| crystal | symmetry | theory | result |
|---|---|---|---|
| orthorhombic CsK2GaBi2 | #72 | r2SCAN+rVV10 | K quadrupolar coupling constant CQ (absolute value) 3.30 MHz; highest ν_NQR(K) 1.66 MHz; principal component of the electric field gradient at the gallium site 0.86 ×10²¹ V/m²; EFG asymmetry parameter η at the Ga site 0.34; Ga quadrupolar coupling constant CQ (absolute value) 3.55 MHz; highest ν_NQR(Ga) 1.81 MHz |
| gunningite (ZnSO4·H2O) | - | DFT (r2SCAN) | H quadrupolar coupling constant CQ (absolute value) 0.215 MHz; highest ν_NQR(H) 0.165 MHz; principal component of the electric field gradient at the sulfur site -1.17 ×10²¹ V/m²; EFG asymmetry parameter η at the S site 0.91; S quadrupolar coupling constant CQ (absolute value) 1.97 MHz; highest ν_NQR(S) 1.11 MHz |
| tetragonal Ba2MgZn4Si3 | #115 | DFT (r2SCAN) | Mg quadrupolar coupling constant CQ (absolute value) 7.82 MHz; highest ν_NQR(Mg) 2.35 MHz |
| C8HCsN4O2 | P-1 | r2SCAN+rVV10 | H quadrupolar coupling constant CQ (absolute value) 0.185 MHz; highest ν_NQR(H) 0.148 MHz |
| CaPd4Au8 | I4/mmm | DFT (r2SCAN) | Pd quadrupolar coupling constant CQ (absolute value) 70.5 MHz; highest ν_NQR(Pd) 20.2 MHz |
| alpha-NaVO(PO4) | - | r2SCAN+U | V quadrupolar coupling constant CQ (absolute value) 1.31 MHz; highest ν_NQR(V) 0.268 MHz; principal component of the electric field gradient at the phosphorus site -0.57 ×10²¹ V/m²; EFG asymmetry parameter η at the P site 0.62 |
| BaSrZn2 | P4/mmm | DFT (r2SCAN) | Sr quadrupolar coupling constant CQ (absolute value) 11.9 MHz; highest ν_NQR(Sr) 1.98 MHz; principal component of the electric field gradient at the zinc site -1.59 ×10²¹ V/m²; EFG asymmetry parameter η at the Zn site 1; Zn quadrupolar coupling constant CQ (absolute value) 4.68 MHz; highest ν_NQR(Zn) 1.24 MHz |
| Na2Sc2PaSe6 | C2/m | r2SCAN+rVV10 | Sc quadrupolar coupling constant CQ (absolute value) 1.70 MHz; highest ν_NQR(Sc) 0.360 MHz |
| SrV(BO3)2 | P-1 | r2SCAN+U | V quadrupolar coupling constant CQ (absolute value) 8.71 MHz; highest ν_NQR(V) 1.85 MHz; principal component of the electric field gradient at the boron site 2.73 ×10²¹ V/m²; EFG asymmetry parameter η at the B site 0.19; B quadrupolar coupling constant CQ (absolute value) 2.68 MHz; highest ν_NQR(B) 1.35 MHz |
| tetragonal MoPt9Zn2 | #123 | DFT (r2SCAN) | Zn quadrupolar coupling constant CQ (absolute value) 1.30 MHz; highest ν_NQR(Zn) 0.390 MHz |
| Sr2GaSbSe5 | Cmc21 | r2SCAN+rVV10 | Sb quadrupolar coupling constant CQ (absolute value) 132 MHz; highest ν_NQR(Sb) 39.5 MHz |
| monoclinic CaLaBr4 | #15 | r2SCAN+rVV10 | La quadrupolar coupling constant CQ (absolute value) 39.4 MHz; highest ν_NQR(La) 8.05 MHz |
| monoclinic C16H16CuN2S4 | #14 | r2SCAN+rVV10 | Cu quadrupolar coupling constant CQ (absolute value) 8.59 MHz; highest ν_NQR(Cu) 4.30 MHz |
| orthorhombic HfRuAl | #63 | DFT (r2SCAN) | Ru quadrupolar coupling constant CQ (absolute value) 37.5 MHz; highest ν_NQR(Ru) 11.2 MHz; principal component of the electric field gradient at the aluminum site 4.02 ×10²¹ V/m²; EFG asymmetry parameter η at the Al site 0.39; Al quadrupolar coupling constant CQ (absolute value) 14.2 MHz; highest ν_NQR(Al) 4.16 MHz |
| tetragonal La2Rh3PdGa4 | #115 | DFT (r2SCAN) | Pd quadrupolar coupling constant CQ (absolute value) 122 MHz; highest ν_NQR(Pd) 36.7 MHz |
| Hf2Ru5GaB2 | P4/mbm | DFT (r2SCAN) | Ga quadrupolar coupling constant CQ (absolute value) 13.5 MHz; highest ν_NQR(Ga) 6.74 MHz; principal component of the electric field gradient at the boron site 0.16 ×10²¹ V/m²; EFG asymmetry parameter η at the B site 0.15; B quadrupolar coupling constant CQ (absolute value) 0.153 MHz; highest ν_NQR(B) 0.077 MHz |